Computed values

* CdZn2S3 (Cc), at 4 GPa: DD-r²SCANH computed lowest direct bandgap 3.549 eV